crystal	space group	theory	volume of the conventional unit cell (Z = 2) [Å³]
ZrBrCl	No. 11	HSEsol	151.6